Computed values

r2SCAN predicts that LaAlPAs (space group Cm) has a mean distance d_avg of the 4 nearest atoms from the La site of 2.973 angstrom.